First-principles data

Within BEEF-vdW, Ga2InAgLa (Imm2, No. 44) (fixed LaCuInGa2 cell) is found to have a DOS within ~0.2 eV of E_F of 0.354 states/eV per atom. Within HSE06, AlNiSc2 (P4/mmm, No. 123) is found to have a DOS within ~0.2 eV of E_F of 0.375 states/eV per atom and a mean Fermi velocity ⟨v_F⟩ of 5.315 10⁵ m/s. SnZr4Sc (Cmmm, No. 65) was studied in HSE12s, where its DOS within ~0.2 eV of E_F equals 0.851 states/eV per atom. Within PBEsol, Hf2VC2 (R-3m) is found to have a DOS within ~0.2 eV of E_F of 0.627 states/eV per atom, a Hill shear modulus of 59.91 GPa, a Young's modulus (Voigt–Reuss–Hill average) of 161.2 GPa, an elastic constant C11 of 362.6 GPa, an elastic constant C12 of 67.04 GPa and an elastic constant C13 of 91.82 GPa. Within r2SCAN+rVV10, Ti2TaZrSi4 (Pmmm, No. 47) is found to have a DOS within ~0.2 eV of E_F of 0.508 states/eV per atom. Ir3ScB2 (P6/mmm, No. 191) was studied in r2SCAN, where its DOS within ~0.2 eV of E_F equals 0.272 states/eV per atom, its orientationally averaged unscreened plasma frequency equals 3.926 eV, its intraband plasma frequency ω_p (E ∥ ab) equals 4.051 eV, its ω_p ∥ c equals 3.665 eV, its direction-averaged ρλ equals 20.25 10⁻¹⁶ Ω m² and its ρ_0λ within the basal plane equals 23.92 10⁻¹⁶ Ω m². W2TaCN2 (P3m1, No. 156) was studied in WC, where its DOS within ~0.2 eV of E_F equals 0.334 states/eV per atom. CuPdHfY (F-43m, No. 216) was studied in WC, where its DOS within ~0.2 eV of E_F equals 0.802 states/eV per atom and its mean Fermi velocity ⟨v_F⟩ equals 3.563 10⁵ m/s.